First-principles data

- monoclinic Nb2Se2S (P21/m, no. 11): r2SCAN bulk modulus K 78 GPa
- a-O-La-Si (18.2 at.% La and 18.2 at.% Si, balance O), phosphorus-for-lanthanum substitution: HSE06 (remark: this method failed its lab check; a learned potential made the glass) standard deviation of the (+2/+1) charge transition level above the VBM across sites 0.39 eV, standard deviation of the (+1/0) charge transition level above the VBM across sites 0.39 eV, standard deviation of the (0/-1) charge transition level above the VBM across sites 0.44 eV, standard deviation of the (+2/0) charge transition level above the VBM across sites 0.32 eV
- orthorhombic AlBP2 (Pmn21, no. 31), +2.4% uniaxial strain along [001], other dimensions held: r2SCAN E_strained − E_unstrained 6.418 meV per atom, uniaxial normal stress (compression negative) 5.447 GPa
- LaYMn2Si2 (P4mm): r²SCAN+SOC MAE density 1.23 MJ/m³, magneto-crystalline anisotropy energy E_MCA 0.48 meV per magnetic atom
- trigonal RbTlB2Cl8 (P-3, no. 147): r²SCAN+rVV10 computed energy gap 5.5 eV
- rhombohedral BaGe7P12 (R-3, no. 148): r2SCAN temperature coefficient of the band gap at 300 K -0.45 meV/K, zero-point renormalisation (ZPR) of Eg -88 meV, Eg(300 K) − Eg(static lattice) -178 meV, change in band gap from 0 to 300 K -90 meV, average electronic dielectric constant 11.40
- tetragonal Ca2RhPt3Sb4 (P-4m2, no. 115): r2SCAN worst-axis ρ0λ 32.6 ×10⁻¹⁶ Ω m²
- orthorhombic Rb2C2 (Pnma, no. 62): r2SCAN stiffness coefficient c44 10.0 GPa, stiffness coefficient c55 8.8 GPa, stiffness coefficient c66 7.0 GPa
- monoclinic RbLaW2O8 (C2/m, no. 12), magnesium-for-lanthanum substitution, in the growth that favours it most: r²SCAN with HSE06 band edges defect formation energy at the valence band maximum (q = -1) 4.33 eV
- monoclinic MgP2 (P21/c, no. 14): r2SCAN average atomic basin volume of magnesium from Bader analysis 7.2 Å3, average atomic basin volume of phosphorus from Bader analysis 31.1 Å3
- monoclinic Ag2Zn2GeSiTe6 (P21, no. 4): MPB, on r²SCAN with the gap of HSE06 minimum pitch between two waveguides at 1550 nm 1195 nm
- tetragonal Sc4GeS3 (I4/mmm, no. 139), (001)-oriented surface, Sc2GeS termination above Sc2S2 and, on the other side, Sc2S2 termination above Sc2GeS: r2SCAN mean E_surf 0.73 J/m², tensile surface stress averaged over both faces and all in-plane directions 1.8 N/m
- Imma BaAg2(011) on P63/mmc Mg(10-11): r²SCAN+rVV10 work of separation per unit area 1.18 J/m², shortest nearest-neighbour distance across the interface 2.72 angstrom, contact potential Vc -1.52 eV
- monoclinic Ba5Zn2(BO3)4F2 (C2/c, no. 15), electron transport: HSE06+SOC thermoelectric power at 600 K and a carrier density of 1e+18 cm⁻³ -508 μV K⁻¹, thermoelectric power at 600 K and a carrier density of 1e+19 cm⁻³ -312 μV K⁻¹, thermoelectric power at 600 K and a carrier density of 1e+20 cm⁻³ -133 μV K⁻¹
- trigonal KPuSnF6 (P3, no. 143): r2SCAN electron density-of-states effective mass 49 m_e, Nc at 300 K 8.6e+21 per cm³, energy offset of the next same-spin conduction band 0.00 eV, density-of-states mass md* for holes 20 m_e, valence-band effective DOS at 300 K 2.2e+21 per cm³, separation of the two highest valence bands in the VBM spin channel 0.31 eV
- orthorhombic NaCuHfSeS2 (Cmcm, no. 63): r2SCAN hole effective mass along a 0.24 m_e, effective mass of holes in the c direction 0.78 m_e
- rhombohedral Zr7Cr6 (R-3m, no. 166): r2SCAN volume per atom 17 A^3/atom
- rhombohedral K2AgPu3O12 (R-3m, no. 166): r²SCAN+U shortest Pu–O bond length 1.78 angstrom, shortest K–O bond length 2.68 angstrom, shortest Ag–O bond length 2.86 angstrom
- trigonal AlSiO3 (P-31m, no. 162), carbon-for-oxygen substitution: r²SCAN with HSE06 band edges zero-phonon line for electron capture in charge state 0 4.37 eV, mean phonon energy ħω for electron capture at q = 0 71 meV
- monoclinic MnFeV4O12 (C2, no. 5): r²SCAN+U stiffness coefficient c44 22.1 GPa, stiffness coefficient c55 29.2 GPa, stiffness coefficient c66 25.3 GPa, stiffness coefficient c15 -3.2 GPa, stiffness coefficient c25 -5.9 GPa, stiffness coefficient c35 -1.3 GPa
- AlN, nitrogen–aluminum divacancy (V_N–V_Al): HSE06 E(2+/3+) - E_VBM 0.39 eV, E_CBM - E(2+/3+) 5.21 eV, E(+/2+) - E_VBM 1.19 eV, E_CBM - E(+/2+) 4.41 eV, E(0/+) - E_VBM 1.70 eV, E_CBM - E(0/+) 3.90 eV
- monoclinic In2GaTe3 (C2/m, no. 12), (20-1)-oriented surface: r2SCAN γ_surf 0.0 J/m²
- ZrRhPdAu (Pmmm), +0.8% uniaxial strain along [010]: r2SCAN volume per atom 16 A^3/atom
- cubic Nb6RuIn (Pm-3, no. 200): r2SCAN stiffness coefficient c11 351 GPa, stiffness coefficient c12 109 GPa, stiffness coefficient c44 60.7 GPa
- tetragonal ordered Mg0.2Hg0.8Te (I-4, no. 82): HSE06 computed energy gap 0.6 eV
- monoclinic Ag2Ti4O9 (C2/m, no. 12), fluorine-for-oxygen substitution, site 4i at 0.48 0 0.14, in equilibrium with the phases into which the crystal would decompose: r²SCAN with HSE06 band edges (remark: further charges may be stable) defect formation energy at the valence band maximum (q = +1) -0.73 eV, defect formation energy at the valence band maximum (q = 0) 1.87 eV
- HfTa2AlC2 (P63/mmc): r2SCAN worst-axis ρ0λ 53.4 ×10⁻¹⁶ Ω m²
- cubic Fr3IrH6 (Fm-3m, no. 225): r2SCAN distance to the convex hull 0.0 meV per atom, D_calc 7.20 g cm⁻³, DFT+SOC formation energy -0.394 eV per atom
- K3Mo2O7Br (P63/mmc): r2SCAN εs 8
- triclinic C14H18Fe (P-1, no. 2): r²SCAN+rVV10 separation of the two highest valence bands in the VBM spin channel 0.24 eV, E_VBM − E_VBM(opposite spin) 0.08 eV
- tetragonal LaRhGa (P4/nmm, no. 129): r2SCAN worst-axis ρ0λ 17.3 ×10⁻¹⁶ Ω m²
- monoclinic Ag2CdSnSe3Te (Cm, no. 8): MACE-MPA-0+D3(BJ) (machine-learned potential) volume per atom 29 A^3/atom